Calculated properties

1. AuAl₂(111)–1L-Bi₂Se₃ interface: r2SCAN+rVV10 unrelaxed W_sep 0.887 J/m2, interlayer distance 2.507 Å, WF of the contact 4.334 eV